[DFT-r2SCAN] Sr₄In₃Ge (Pmm2): η_Q(Ge) = 0.96
[DFT-r2SCAN] Rb₂Mg₃ScF₁₂ (R3̄m): η_Q(Sc) = 0.00, magnitude of the Sc quadrupole coupling constant = 7.34 MHz, highest-frequency Sc NQR line = 1.57 MHz
[DFT-r2SCAN] ZrCuGaGe (P4/nmm): η_Q(Ga) = 0.00, magnitude of the Ga quadrupole coupling constant = 14.8 MHz, highest-frequency Ga NQR line = 7.42 MHz, electric field gradient V_zz at Ge = 12.8 ×10²¹ V/m², η_Q(Ge) = 0.00, magnitude of the Ge quadrupole coupling constant = 60.5 MHz
[DFT-r2SCAN] Sc₂ZrN₂ (R3̄m): η_Q(N) = 0.00, magnitude of the N quadrupole coupling constant = 0.113 MHz, highest-frequency N NQR line = 0.085 MHz